Simulation summary

rhombohedral Li2PtI6 (R-3) by r²SCAN+rVV10 → E_hull 0.0 meV/atom, cohesive energy Ec 2.73 eV atom⁻¹, calculated density 5.65 g/cm^3, formation enthalpy with spin-orbit coupling -0.706 eV atom⁻¹
C15H15N5O3Zn (P-1) by r²SCAN+rVV10 → E_hull 181 meV/atom, cohesive energy Ec 4.96 eV atom⁻¹, calculated density 1.64 g/cm^3
trigonal NaLiPuCl6 (P-31c) by r²SCAN+U → E_hull 0.0 meV/atom, calculated density 3.46 g/cm^3
tetragonal AgCuHgGeS4 (I-4) by r²SCAN → E_hull 6 meV/atom, cohesive energy Ec 3.20 eV atom⁻¹, calculated density 5.55 g/cm^3, formation enthalpy with spin-orbit coupling -0.334 eV atom⁻¹
CsSr2YBr8 (P2/m) by r²SCAN+rVV10 → E_hull 97 meV/atom, cohesive energy Ec 3.94 eV atom⁻¹, calculated density 3.75 g/cm^3
CaCeY2N4 (P2/m) by r²SCAN → E_hull 32 meV/atom, cohesive energy Ec 5.89 eV atom⁻¹, calculated density 5.70 g/cm^3
PrHoS3 (Cmcm) by r²SCAN (remark: 4f levels left out) → E_hull 0.0 meV/atom, calculated density 5.58 g/cm^3
BaLaMgRuO6 (I-4) by r²SCAN → E_hull 14 meV/atom, cohesive energy Ec 5.76 eV atom⁻¹, calculated density 6.53 g/cm^3
orthorhombic SrPb4Se5 (Immm) by r²SCAN+rVV10 → E_hull 6 meV/atom, cohesive energy Ec 3.79 eV atom⁻¹, calculated density 7.43 g/cm^3, formation enthalpy with spin-orbit coupling -0.920 eV atom⁻¹
monoclinic NpO2(SO4) (P2_1/c) by r²SCAN+U → E_hull 0.0 meV/atom, calculated density 4.91 g/cm^3
Na3Ga3Te2O12 (Ia-3d) by r²SCAN → E_hull 0.0 meV/atom, cohesive energy Ec 4.27 eV atom⁻¹, calculated density 5.09 g/cm^3, formation enthalpy with spin-orbit coupling -1.747 eV atom⁻¹
triclinic KGaBr6 (P1) by r²SCAN+rVV10 → E_hull 28 meV/atom, cohesive energy Ec 2.59 eV atom⁻¹, calculated density 3.64 g/cm^3
C24H28B2CaN16O2 (P-1) by r²SCAN+rVV10 → E_hull 175 meV/atom, cohesive energy Ec 5.00 eV atom⁻¹, calculated density 1.43 g/cm^3
orthorhombic Ba4OS3 (Pmm2) by r²SCAN+rVV10 → E_hull 87 meV/atom, cohesive energy Ec 5.08 eV atom⁻¹, calculated density 4.55 g/cm^3
tetragonal Sr2CuO2I2 (I4/mmm) by r²SCAN+rVV10 → E_hull 0.0 meV/atom, cohesive energy Ec 4.38 eV atom⁻¹, calculated density 5.44 g/cm^3, formation enthalpy with spin-orbit coupling -1.999 eV atom⁻¹
orthorhombic RbMn2Cl5 (Cmcm) by r²SCAN+U+rVV10 → E_hull 37 meV/atom, calculated density 3.13 g/cm^3